Simulation summary

IrNiO4 (I41md, #109) by r2SCAN+U => unscreened plasma energy of free electrons 1.98 eV, least unscreened plasma energy over polarisations 1.50 eV, lowest plasmon 9.59 eV, plasmonic quality −ε1/ε2 at 633 nm 0.03, sunlight absorbed by an opaque piece 51 %, daylight through a 10 nm film 46 %
spinel Al2HgS4 by r2SCAN meta-GGA => mean Bader basin volume (Hg) 23.8 Å³, mean Bader basin volume (Al) 4.8 Å³, mean Bader basin volume (S) 26.0 Å³
N2ScY (R-3m, #166) by r2SCAN shifted to the HSE06 gap => refractive index at 589 nm (across c) 3.38, refractive index at 589 nm (along c) 3.35
B2Ir3La (P6/mmm, #191) by PBEsol+SOC => plasma energy 4.0 eV, root mean square Fermi speed 0.47 ×10⁶ m/s, coupling weighted logarithmic mean phonon energy 11 meV, coupling weighted root mean square phonon energy 23 meV, lambda times mean square phonon energy 360 meV², phonon energy below which half of lambda lies 8.9 meV
BaSb2Zn2 (Pnma, #62) by r2SCAN+SOC (remark: The undoped crystal's own electrons and holes change the coefficient by 10 μV/K or more up to 10¹⁹ per cm³ at 300 K, up to 10²⁰ at 600 K and up to 10²⁰ at 900 K, and the second set's often at heavier doping and lower temperature too. Those values, of which some even have their sign reversed, hang on the overlap, and on giving electrons and holes the same relaxation time. r2SCAN can close a real gap. HSE06 gives these bands a gap of 0.05 eV) => undoped conductivity over relaxation time (300 K) 2.2 ×10¹⁸ per Ω m s, undoped conductivity over relaxation time (600 K) 4.5 ×10¹⁸ per Ω m s, undoped conductivity over relaxation time (900 K) 7.5 ×10¹⁸ per Ω m s
B1 CHf by r2SCAN0 => energy of formation -1.12 eV per atom [experimental value: formation enthalpy -230.1 kJ/mol (298 K)]
HfMg (P4/nmm, #129) by r2SCAN meta-GGA => plasma frequency 3.95 eV, rms Fermi velocity 6.15 ×10⁵ m/s, resistivity times mean free path 21.2 ×10⁻¹⁶ Ω m², lowest plasma frequency 2.92 eV, highest plasma frequency 4.37 eV, resistivity times mean free path along best axis 17.0 ×10⁻¹⁶ Ω m²
C4Ta3Ti (Pm-3m, #221) by r2SCAN meta-GGA => nearest neighbours (Ta–C) 2.22 Å, nearest neighbours (Ti–C) 2.22 Å
In2MgSc (Cmcm, #63) by r2SCAN meta-GGA => energy of formation -0.38 eV per atom
VPt2Ag (P4/mmm) by r2SCAN meta-GGA => log moment slope with log volume 2.95, hydrostatic bulk modulus 177 GPa
CuGe (P63/mmc, #194) by r2SCAN meta-GGA => bulk modulus 108 GPa
ordered Ti0.5Zr0.5S0.5Se1.5 (P3m1, #156) by MACE-MPA-0 (machine-learned potential) (remark: doubtful: it includes the strain energy of another functional's geometry) => energy of formation -1.26 eV per atom
I2Sn3Te2 (C2/m, #12) by r2SCAN+rVV10 => distance to the next valence band 0.61 eV
AsCa2ClMg2Te2 (Imm2, #44) by GGA-PBEsol => lowest optical phonon at the zone centre (negative if imaginary) -99.48 cm⁻¹, mean electronic relative permittivity 7.362, long-wavelength refractive index (mean over directions) 2.713
Sr2ScAlO5 (Cmc21), at 600 K by r2SCAN meta-GGA => median speed (heat carriers along the worst direction) 2.3 km/s, median lifetime (heat carriers along the worst direction) 4.4 ps
F5O2Y3 (Pnma, #62) by r2SCAN meta-GGA => mean phonon frequency (Y) 202 cm-1, mean phonon frequency (O) 442 cm-1, mean phonon frequency (F) 276 cm-1